## LiAg3Hg2Si2Se8 (P1)
PBEsol results
energy of mixing from Li2HgSiSe4 and Ag2HgSiSe4 in the Pmn21 structure: -0.612 meV/atom